First-principles data

With r2SCAN shifted to the HSE06 gap, we obtain for trigonal SrCa3N2I2 (P3m1) a direct absorption edge (α = 1 μm⁻¹) of 3.31 eV, a calculated onset–gap separation (E_onset − E_gap) of 0.08 eV, a direct absorption edge (α = 10 μm⁻¹) of 3.68 eV, a linear absorption coefficient (direct transitions, 589 nm) of 0.00 per μm and a photovoltaic efficiency limit of a 0.5 μm film from direct optical transitions of 2.1 %. With r2SCAN+rVV10 shifted to the HSE06 gap, we obtain for Li2Pd(OH)6 (P-3) a direct absorption edge (α = 1 μm⁻¹) of 4.16 eV, a calculated onset–gap separation (E_onset − E_gap) of 0.29 eV, a direct absorption edge (α = 10 μm⁻¹) of 4.40 eV, a linear absorption coefficient (direct transitions, 589 nm) of 0.00 per μm and a photovoltaic efficiency limit of a 0.5 μm film from direct optical transitions of 0.0 %. With r2SCAN shifted to the HSE06 gap + spin-orbit coupling, we obtain for monoclinic Pb2Cd(BO3)2 (C2/m) a direct absorption edge (α = 1 μm⁻¹) of 3.85 eV, a calculated onset–gap separation (E_onset − E_gap) of 0.56 eV, a direct absorption edge (α = 10 μm⁻¹) of 4.11 eV, a linear absorption coefficient (direct transitions, 589 nm) of 0.00 per μm and a photovoltaic efficiency limit of a 0.5 μm film from direct optical transitions of 0.2 %. Calculations on triclinic PaHBr6 (P-1) with r2SCAN+rVV10 shifted to the HSE06 gap yield a direct absorption edge (α = 1 μm⁻¹) of 3.47 eV, a calculated onset–gap separation (E_onset − E_gap) of 0.17 eV, a direct absorption edge (α = 10 μm⁻¹) of 3.62 eV, a linear absorption coefficient (direct transitions, 589 nm) of 0.00 per μm and a photovoltaic efficiency limit of a 0.5 μm film from direct optical transitions of 1.5 %. Calculations on trigonal CsBiVCl6 (P312) with r2SCAN+U+rVV10 shifted to the HSE06 gap yield a direct absorption edge (α = 1 μm⁻¹) of 3.36 eV, a calculated onset–gap separation (E_onset − E_gap) of 0.14 eV, a direct absorption edge (α = 10 μm⁻¹) of 3.78 eV, a linear absorption coefficient (direct transitions, 589 nm) of 0.00 per μm and a photovoltaic efficiency limit of a 0.5 μm film from direct optical transitions of 1.8 %. With r2SCAN shifted to the HSE06 gap, we obtain for weberite Na2CuInF7 a direct absorption edge (α = 1 μm⁻¹) of 4.80 eV, a calculated onset–gap separation (E_onset − E_gap) of 0.06 eV, a direct absorption edge (α = 10 μm⁻¹) of 4.84 eV, a linear absorption coefficient (direct transitions, 589 nm) of 0.00 per μm and a photovoltaic efficiency limit of a 0.5 μm film from direct optical transitions of 0.0 %. With r2SCAN+rVV10 shifted to the HSE06 gap, we obtain for monoclinic C15H14N2O4 (C2/c) a direct absorption edge (α = 1 μm⁻¹) of 4.88 eV, a calculated onset–gap separation (E_onset − E_gap) of 0.21 eV, a direct absorption edge (α = 10 μm⁻¹) of 5.23 eV, a linear absorption coefficient (direct transitions, 589 nm) of 0.00 per μm and a photovoltaic efficiency limit of a 0.5 μm film from direct optical transitions of 0.0 %. With r2SCAN+rVV10 shifted to the HSE06 gap, we obtain for rhombohedral CaBi2O4 (R-3m) a direct absorption edge (α = 1 μm⁻¹) of 3.48 eV, a calculated onset–gap separation (E_onset − E_gap) of 0.27 eV, a direct absorption edge (α = 10 μm⁻¹) of 3.59 eV, a linear absorption coefficient (direct transitions, 589 nm) of 0.00 per μm and a photovoltaic efficiency limit of a 0.5 μm film from direct optical transitions of 1.2 %. With r2SCAN shifted to the HSE06 gap, we obtain for orthorhombic SrCm2O4 (Cmcm) a direct absorption edge (α = 1 μm⁻¹) of 3.80 eV, a calculated onset–gap separation (E_onset − E_gap) of 0.11 eV, a direct absorption edge (α = 10 μm⁻¹) of 4.21 eV, a linear absorption coefficient (direct transitions, 589 nm) of 0.00 per μm and a photovoltaic efficiency limit of a 0.5 μm film from direct optical transitions of 0.3 %. Calculations on CsRbBr2 (P4/mmm) with r2SCAN+rVV10 shifted to the HSE06 gap yield a direct absorption edge (α = 1 μm⁻¹) of 5.68 eV, a calculated onset–gap separation (E_onset − E_gap) of 0.09 eV, a direct absorption edge (α = 10 μm⁻¹) of 6.18 eV, a linear absorption coefficient (direct transitions, 589 nm) of 0.00 per μm and a photovoltaic efficiency limit of a 0.5 μm film from direct optical transitions of 0.0 %. Calculations on triclinic Li2SeO3 (P-1) with r2SCAN+rVV10 shifted to the HSE06 gap yield a direct absorption edge (α = 1 μm⁻¹) of 6.02 eV, a calculated onset–gap separation (E_onset − E_gap) of 0.38 eV, a direct absorption edge (α = 10 μm⁻¹) of 6.09 eV, a linear absorption coefficient (direct transitions, 589 nm) of 0.00 per μm and a photovoltaic efficiency limit of a 0.5 μm film from direct optical transitions of 0.0 %. With r2SCAN+rVV10 shifted to the HSE06 gap, we obtain for C18H14MnN8O4 (P-1) a direct absorption edge (α = 1 μm⁻¹) of 3.99 eV, a calculated onset–gap separation (E_onset − E_gap) of 0.35 eV, a direct absorption edge (α = 10 μm⁻¹) of 4.55 eV, a linear absorption coefficient (direct transitions, 589 nm) of 0.00 per μm and a photovoltaic efficiency limit of a 0.5 μm film from direct optical transitions of 0.1 %. With r2SCAN+rVV10 shifted to the HSE06 gap, we obtain for triclinic C2H4ONF (P-1) a direct absorption edge (α = 1 μm⁻¹) of 6.57 eV, a calculated onset–gap separation (E_onset − E_gap) of 0.14 eV, a direct absorption edge (α = 10 μm⁻¹) of 6.98 eV, a linear absorption coefficient (direct transitions, 589 nm) of 0.00 per μm and a photovoltaic efficiency limit of a 0.5 μm film from direct optical transitions of 0.0 %. With r2SCAN+rVV10 shifted to the HSE06 gap, we obtain for Al2Se3 (I41md) a direct absorption edge (α = 1 μm⁻¹) of 3.97 eV, a calculated onset–gap separation (E_onset − E_gap) of 0.53 eV, a direct absorption edge (α = 10 μm⁻¹) of 4.40 eV, a linear absorption coefficient (direct transitions, 589 nm) of 0.00 per μm and a photovoltaic efficiency limit of a 0.5 μm film from direct optical transitions of 0.7 %. Calculations on monoclinic C8H14CuN4O6 (P2_1) with r2SCAN+rVV10 shifted to the HSE06 gap yield a direct absorption edge (α = 1 μm⁻¹) of 4.76 eV, a calculated onset–gap separation (E_onset − E_gap) of 0.59 eV, a direct absorption edge (α = 10 μm⁻¹) of 5.68 eV, a linear absorption coefficient (direct transitions, 589 nm) of 0.00 per μm and a photovoltaic efficiency limit of a 0.5 μm film from direct optical transitions of 0.0 %. With r2SCAN shifted to the HSE06 gap, we obtain for rhombohedral YCd2SbO6 (R3) a direct absorption edge (α = 1 μm⁻¹) of 4.17 eV, a calculated onset–gap separation (E_onset − E_gap) of 0.67 eV, a direct absorption edge (α = 10 μm⁻¹) of 4.70 eV, a linear absorption coefficient (direct transitions, 589 nm) of 0.00 per μm and a photovoltaic efficiency limit of a 0.5 μm film from direct optical transitions of 0.1 %. With r2SCAN+rVV10 shifted to the HSE06 gap, we obtain for monoclinic MgGa2Cl8 (C2/c) a direct absorption edge (α = 1 μm⁻¹) of 5.66 eV, a calculated onset–gap separation (E_onset − E_gap) of 0.06 eV, a direct absorption edge (α = 10 μm⁻¹) of 6.36 eV, a linear absorption coefficient (direct transitions, 589 nm) of 0.00 per μm and a photovoltaic efficiency limit of a 0.5 μm film from direct optical transitions of 0.0 %. With r2SCAN+U+rVV10 shifted to the HSE06 gap, we obtain for TlMn2In2Cl7 (C2/m) a direct absorption edge (α = 1 μm⁻¹) of 4.08 eV, a calculated onset–gap separation (E_onset − E_gap) of 0.10 eV, a direct absorption edge (α = 10 μm⁻¹) of 4.40 eV, a linear absorption coefficient (direct transitions, 589 nm) of 0.00 per μm and a photovoltaic efficiency limit of a 0.5 μm film from direct optical transitions of 0.0 %. With r2SCAN+rVV10 shifted to the HSE06 gap, we obtain for trigonal RbKThBr6 (P-31c) a direct absorption edge (α = 1 μm⁻¹) of 5.85 eV, a calculated onset–gap separation (E_onset − E_gap) of 0.17 eV, a direct absorption edge (α = 10 μm⁻¹) of 5.89 eV, a linear absorption coefficient (direct transitions, 589 nm) of 0.00 per μm and a photovoltaic efficiency limit of a 0.5 μm film from direct optical transitions of 0.0 %. Calculations on Eu2(CO3)3 (C2) with r2SCAN shifted to the HSE06 gap yield a direct absorption edge (α = 1 μm⁻¹) of 3.11 eV, a calculated onset–gap separation (E_onset − E_gap) of 0.02 eV, a direct absorption edge (α = 10 μm⁻¹) of 3.16 eV, a linear absorption coefficient (direct transitions, 589 nm) of 0.00 per μm and a photovoltaic efficiency limit of a 0.5 μm film from direct optical transitions of 3.4 %. With r2SCAN+rVV10 shifted to the HSE06 gap, we obtain for Rb2Nd2NpS6 (C2/m) (remark: 4f levels left out) a direct absorption edge (α = 1 μm⁻¹) of 3.13 eV, a calculated onset–gap separation (E_onset − E_gap) of 0.19 eV, a direct absorption edge (α = 10 μm⁻¹) of 3.90 eV, a linear absorption coefficient (direct transitions, 589 nm) of 0.00 per μm and a photovoltaic efficiency limit of a 0.5 μm film from direct optical transitions of 2.3 %. Calculations on Fe4OF6 (P-1) with r2SCAN+U shifted to the HSE06 gap yield a direct absorption edge (α = 1 μm⁻¹) of 4.18 eV, a calculated onset–gap separation (E_onset − E_gap) of 1.08 eV, a direct absorption edge (α = 10 μm⁻¹) of 5.43 eV, a linear absorption coefficient (direct transitions, 589 nm) of 0.00 per μm and a photovoltaic efficiency limit of a 0.5 μm film from direct optical transitions of 0.2 %. With r2SCAN shifted to the HSE06 gap, we obtain for monoclinic CsRbSiO3 (C2/m) a direct absorption edge (α = 1 μm⁻¹) of 6.58 eV, a calculated onset–gap separation (E_onset − E_gap) of 1.00 eV, a direct absorption edge (α = 10 μm⁻¹) of 7.14 eV, a linear absorption coefficient (direct transitions, 589 nm) of 0.00 per μm and a photovoltaic efficiency limit of a 0.5 μm film from direct optical transitions of 0.0 %. Calculations on hexagonal RaZn(CO3)F2 (P6_3/m) with r2SCAN shifted to the HSE06 gap yield a direct absorption edge (α = 1 μm⁻¹) of 7.84 eV, a calculated onset–gap separation (E_onset − E_gap) of 1.03 eV, a direct absorption edge (α = 10 μm⁻¹) of 8.48 eV, a linear absorption coefficient (direct transitions, 589 nm) of 0.00 per μm and a photovoltaic efficiency limit of a 0.5 μm film from direct optical transitions of 0.0 %.